## LiBeGaCl4 in P21/m
r2SCAN+rVV10 results
modulus of the beryllium nuclear quadrupole coupling e²Qq/h: 0.076 MHz
highest zero-field quadrupole resonance frequency of the Be nuclei: 0.039 MHz
electric field gradient V_zz at Ga: -1.68 ×10²¹ V/m²
η of the EFG at Ga: 0.20
modulus of the gallium nuclear quadrupole coupling e²Qq/h: 6.95 MHz
highest zero-field quadrupole resonance frequency of the Ga nuclei: 3.50 MHz

## BaMg2NiIn in P4/mmm
DFT-r2SCAN results
modulus of the indium nuclear quadrupole coupling e²Qq/h: 430 MHz
highest zero-field quadrupole resonance frequency of the In nuclei: 71.7 MHz

## K5NaO2Br2 in Amm2
r2SCAN+rVV10 results
modulus of the oxygen nuclear quadrupole coupling e²Qq/h: 0.837 MHz
highest zero-field quadrupole resonance frequency of the O nuclei: 0.251 MHz

## SrCaAl2Si2 in P-3m1
DFT-r2SCAN results
modulus of the calcium nuclear quadrupole coupling e²Qq/h: 0.517 MHz
highest zero-field quadrupole resonance frequency of the Ca nuclei: 0.111 MHz
electric field gradient V_zz at Al: 0.43 ×10²¹ V/m²
η of the EFG at Al: 0.00
modulus of the aluminum nuclear quadrupole coupling e²Qq/h: 1.54 MHz
highest zero-field quadrupole resonance frequency of the Al nuclei: 0.462 MHz

## Cs2MgMnH6 in P-3m1, no. 164
DFT-r2SCAN results
modulus of the magnesium nuclear quadrupole coupling e²Qq/h: 20.6 MHz
highest zero-field quadrupole resonance frequency of the Mg nuclei: 6.16 MHz
electric field gradient V_zz at Mn: -7.19 ×10²¹ V/m²
η of the EFG at Mn: 0.42
modulus of the manganese nuclear quadrupole coupling e²Qq/h: 57.4 MHz
highest zero-field quadrupole resonance frequency of the Mn nuclei: 16.7 MHz

## Rb2NaScSb2 in Ibam, no. 72
r2SCAN+rVV10 results
modulus of the sodium nuclear quadrupole coupling e²Qq/h: 1.97 MHz
highest zero-field quadrupole resonance frequency of the Na nuclei: 1.10 MHz
electric field gradient V_zz at Sc: -1.99 ×10²¹ V/m²
η of the EFG at Sc: 0.29
modulus of the scandium nuclear quadrupole coupling e²Qq/h: 10.6 MHz
highest zero-field quadrupole resonance frequency of the Sc nuclei: 2.25 MHz

## Co2GaGe in P4/mmm
DFT-r2SCAN results
modulus of the gallium nuclear quadrupole coupling e²Qq/h: 8.18 MHz
highest zero-field quadrupole resonance frequency of the Ga nuclei: 4.09 MHz
electric field gradient V_zz at Ge: 2.09 ×10²¹ V/m²
η of the EFG at Ge: 0.00
modulus of the germanium nuclear quadrupole coupling e²Qq/h: 9.91 MHz
highest zero-field quadrupole resonance frequency of the Ge nuclei: 1.65 MHz

## La3Pt2In3 in P-62m, no. 189
DFT-r2SCAN results
modulus of the indium nuclear quadrupole coupling e²Qq/h: 175 MHz
highest zero-field quadrupole resonance frequency of the In nuclei: 28.7 MHz

## BaZn2InSn in P4/nmm, no. 129
DFT-r2SCAN results
modulus of the indium nuclear quadrupole coupling e²Qq/h: 214 MHz
highest zero-field quadrupole resonance frequency of the In nuclei: 35.7 MHz
electric field gradient V_zz at Sn: 1.44 ×10²¹ V/m²
η of the EFG at Sn: 0.00

## GeVTe6 in C2/m, no. 12
r2SCAN+rVV10 results
modulus of the vanadium nuclear quadrupole coupling e²Qq/h: 3.09 MHz
highest zero-field quadrupole resonance frequency of the V nuclei: 0.651 MHz

## Cu2MgO4 in I41/amd, no. 141
DFT-r2SCAN results
modulus of the magnesium nuclear quadrupole coupling e²Qq/h: 5.59 MHz
highest zero-field quadrupole resonance frequency of the Mg nuclei: 1.68 MHz
electric field gradient V_zz at O: -10.9 ×10²¹ V/m²
η of the EFG at O: 0.15
modulus of the oxygen nuclear quadrupole coupling e²Qq/h: 6.74 MHz
highest zero-field quadrupole resonance frequency of the O nuclei: 2.01 MHz

## K2PuBr4Cl2 in C2/m, no. 12
r2SCAN+U results
modulus of the bromine nuclear quadrupole coupling e²Qq/h: 72.2 MHz
highest zero-field quadrupole resonance frequency of the Br nuclei: 37.1 MHz
electric field gradient V_zz at Cl: 4.07 ×10²¹ V/m²
η of the EFG at Cl: 0.03
modulus of the chlorine nuclear quadrupole coupling e²Qq/h: 8.04 MHz
highest zero-field quadrupole resonance frequency of the Cl nuclei: 4.02 MHz

## ordered Ba0.5Sr0.5In2 in Imm2, no. 44
DFT-r2SCAN results
modulus of the strontium nuclear quadrupole coupling e²Qq/h: 10.5 MHz
highest zero-field quadrupole resonance frequency of the Sr nuclei: 1.74 MHz

## MgNiO2 in I41/amd, no. 141
r2SCAN+U results
modulus of the nickel nuclear quadrupole coupling e²Qq/h: 0.828 MHz
highest zero-field quadrupole resonance frequency of the Ni nuclei: 0.414 MHz
electric field gradient V_zz at O: 3.80 ×10²¹ V/m²
η of the EFG at O: 0.96
modulus of the oxygen nuclear quadrupole coupling e²Qq/h: 2.35 MHz
highest zero-field quadrupole resonance frequency of the O nuclei: 0.626 MHz

## BaMgO2 in P3121, no. 152
DFT-r2SCAN results
modulus of the magnesium nuclear quadrupole coupling e²Qq/h: 9.13 MHz
highest zero-field quadrupole resonance frequency of the Mg nuclei: 2.74 MHz
electric field gradient V_zz at O: 1.71 ×10²¹ V/m²
η of the EFG at O: 0.49
modulus of the oxygen nuclear quadrupole coupling e²Qq/h: 1.06 MHz
highest zero-field quadrupole resonance frequency of the O nuclei: 0.304 MHz

## MgNiSnO4 in Imma, no. 74
r2SCAN+U results
modulus of the nickel nuclear quadrupole coupling e²Qq/h: 10.2 MHz
highest zero-field quadrupole resonance frequency of the Ni nuclei: 5.13 MHz
electric field gradient V_zz at Sn: -10.6 ×10²¹ V/m²
η of the EFG at Sn: 0.59

## ScAlCO in P63mc
DFT-r2SCAN results
modulus of the oxygen nuclear quadrupole coupling e²Qq/h: 1.15 MHz
highest zero-field quadrupole resonance frequency of the O nuclei: 0.346 MHz

## ScCu3Zn2 in P63/mmc
DFT-r2SCAN results
modulus of the zinc nuclear quadrupole coupling e²Qq/h: 11.3 MHz
highest zero-field quadrupole resonance frequency of the Zn nuclei: 3.39 MHz

## CsHS2O7 in P-1, no. 2
DFT-r2SCAN results
modulus of the hydrogen nuclear quadrupole coupling e²Qq/h: 0.162 MHz
highest zero-field quadrupole resonance frequency of the H nuclei: 0.127 MHz

## LuCuOS in P4/nmm, no. 129
DFT-r2SCAN results
modulus of the copper nuclear quadrupole coupling e²Qq/h: 2.03 MHz
highest zero-field quadrupole resonance frequency of the Cu nuclei: 1.01 MHz
electric field gradient V_zz at O: 1.30 ×10²¹ V/m²
η of the EFG at O: 0.00
modulus of the oxygen nuclear quadrupole coupling e²Qq/h: 0.804 MHz
highest zero-field quadrupole resonance frequency of the O nuclei: 0.241 MHz

## BaCu3V2O8(OH)2 in P-1
r2SCAN+U results
modulus of the vanadium nuclear quadrupole coupling e²Qq/h: 1.47 MHz
highest zero-field quadrupole resonance frequency of the V nuclei: 0.306 MHz
electric field gradient V_zz at H: 2.46 ×10²¹ V/m²
η of the EFG at H: 0.01
modulus of the hydrogen nuclear quadrupole coupling e²Qq/h: 0.170 MHz
highest zero-field quadrupole resonance frequency of the H nuclei: 0.128 MHz

## Zr2PdAl3 in R-3m, no. 166
DFT-r2SCAN results
modulus of the palladium nuclear quadrupole coupling e²Qq/h: 58.2 MHz
highest zero-field quadrupole resonance frequency of the Pd nuclei: 17.5 MHz
electric field gradient V_zz at Al: -1.09 ×10²¹ V/m²
η of the EFG at Al: 0.89
modulus of the aluminum nuclear quadrupole coupling e²Qq/h: 3.86 MHz
highest zero-field quadrupole resonance frequency of the Al nuclei: 1.04 MHz

## Sr2CaPd4As3 in P-4m2, no. 115
DFT-r2SCAN results
modulus of the calcium nuclear quadrupole coupling e²Qq/h: 3.47 MHz
highest zero-field quadrupole resonance frequency of the Ca nuclei: 0.743 MHz

## C22H30CuN4O14S2 in P-1
r2SCAN+rVV10 results
modulus of the sulfur nuclear quadrupole coupling e²Qq/h: 1.52 MHz
highest zero-field quadrupole resonance frequency of the S nuclei: 0.816 MHz

## Mg2Co5B4 in Fmmm
DFT-r2SCAN results
modulus of the boron nuclear quadrupole coupling e²Qq/h: 1.10 MHz
highest zero-field quadrupole resonance frequency of the B nuclei: 0.627 MHz

## Ca2ScGaSe5 in Cmc21, no. 36
DFT-r2SCAN results
modulus of the gallium nuclear quadrupole coupling e²Qq/h: 19.0 MHz
highest zero-field quadrupole resonance frequency of the Ga nuclei: 10.3 MHz

## ZrNbTe4 in P2/m, no. 10
r2SCAN+rVV10 results
modulus of the niobium nuclear quadrupole coupling e²Qq/h: 52.0 MHz
highest zero-field quadrupole resonance frequency of the Nb nuclei: 8.59 MHz

## RbNa3Cu2As2 in Pm
DFT-r2SCAN results
modulus of the copper nuclear quadrupole coupling e²Qq/h: 45.8 MHz
highest zero-field quadrupole resonance frequency of the Cu nuclei: 23.0 MHz

## Ca2CoWO6 in C2/m, no. 12
r2SCAN+U results
modulus of the cobalt nuclear quadrupole coupling e²Qq/h: 106 MHz
highest zero-field quadrupole resonance frequency of the Co nuclei: 22.6 MHz
electric field gradient V_zz at W: 5.29 ×10²¹ V/m²
η of the EFG at W: 0.86

## Tl3TiOF5 in P1, no. 1
DFT-r2SCAN results
modulus of the oxygen nuclear quadrupole coupling e²Qq/h: 1.37 MHz
highest zero-field quadrupole resonance frequency of the O nuclei: 0.394 MHz

## LaPd4Zn2Al in R-3m
DFT-r2SCAN results
modulus of the zinc nuclear quadrupole coupling e²Qq/h: 10.5 MHz
highest zero-field quadrupole resonance frequency of the Zn nuclei: 3.15 MHz
electric field gradient V_zz at Al: 0.25 ×10²¹ V/m²
η of the EFG at Al: 0.00
modulus of the aluminum nuclear quadrupole coupling e²Qq/h: 0.870 MHz
highest zero-field quadrupole resonance frequency of the Al nuclei: 0.261 MHz

## Sc2CoAl3 in P63/mmc, no. 194
DFT-r2SCAN results
modulus of the cobalt nuclear quadrupole coupling e²Qq/h: 8.45 MHz
highest zero-field quadrupole resonance frequency of the Co nuclei: 1.81 MHz
electric field gradient V_zz at Al: -1.52 ×10²¹ V/m²
η of the EFG at Al: 0.18
modulus of the aluminum nuclear quadrupole coupling e²Qq/h: 5.40 MHz
highest zero-field quadrupole resonance frequency of the Al nuclei: 1.61 MHz